Simulation summary

CdCaSr (P4/nmm, tetragonal) by r2SCAN+rVV10 => volume of the conventional unit cell 214.9 Å³, number of atoms in the cell 6, volume per atom 35.82 Å³
TiLi2N2 (P-3m1, trigonal) by DFT (PBEsol) => unit cell volume 43.26 Å³, number of formula units Z 1